Within r2SCAN+rVV10, Se3SnTe5Ti3 [P3m1] is found to have a unit cell volume (12 atoms) of 324.1 Å³.